Simulation summary

NaCrSe₂ (space group R-3m) / r2SCAN with the gap of HSE06, with independent particles / imaginary part of the film's refractive index at 365 nm 1.16 / n_film(365 nm) 2.62